Compound & Symmetry & Method & Remark & Result \\
\hline
zirconium cobalt silicide Zr$_{3}$CoSi$_{3}$ & C2/m, monoclinic & r2SCAN & - & calculated E$_{gap}$ 0.00 eV \\
TaVMo & P4/nmm & r2SCAN & - & width of the hyperbolic frequency range 0.00 eV; average interband dielectric loss factor ε″ over the 800–2500 nm band 41 \\
rubidium hafnium sulfide Rb$_{4}$HfS$_{4}$ & I$\bar{4}$2m, tetragonal & HSE06 & - & lattice parameter a 7.847 Å; lattice parameter c 13.44 Å; D$_{calc}$ 2.604 g/cm^3; mean distance to the closest neighbouring atom 2.764 Å; minimum first-shell distance around Rb 3.212 Å; maximum first-shell Rb–neighbour separation r$_{max}$ 3.238 Å \\
Pa-3 RuTe2(111) on P63/mmc MoTe2(0001) & - & r2SCAN+rVV10 & - & interface separation energy 0.365 J/m2; closest atomic contact across the interface 3.51 Å; interface dipole potential step ΔV 0.275 eV \\
NiMnIO$_{6}$ & C2/c, monoclinic & r2SCAN+U & - & Curie point T$_{c}$ 130 K; MFA critical temperature T$_{c}$ 202 K; Weiss temperature 190 K; bandwidth of spin-wave excitations 72 meV; spin-wave exchange stiffness D 73 meV Å²; exchange stiffness 1.8 pJ/m \\
C$_{3}$H$_{6}$F$_{3}$O$_{3}$SSe$_{2}$ & P$\bar{1}$, triclinic & r2SCAN+rVV10 & - & principal EFG component V$_{zz}$ at the S site 2.68 ×10²¹ V/m²; quadrupole asymmetry parameter for sulfur 0.06; unsigned quadrupole coupling constant (QCC) of S 4.49 MHz; maximum sulfur nuclear quadrupole resonance (NQR) frequency 2.25 MHz \\
strontium vanadium oxide SrVO$_{3}$ & P2$_{1}$/m, monoclinic & r2SCAN+U & - & principal EFG component V$_{zz}$ at the Sr site 5.29 ×10²¹ V/m²; quadrupole asymmetry parameter for strontium 0.69; unsigned quadrupole coupling constant (QCC) of Sr 39.0 MHz; maximum strontium nuclear quadrupole resonance (NQR) frequency 6.25 MHz; principal EFG component V$_{zz}$ at the V site -2.54 ×10²¹ V/m²; quadrupole asymmetry parameter for vanadium 0.70 \\
lithium neodymium holmium selenide Li$_{3}$NdHo$_{2}$Se$_{6}$ & C2/m, monoclinic & r2SCAN & 4f levels left out & ΔE$_{hull}$ 3 meV per atom; D$_{calc}$ 5.69 g/cm^3 \\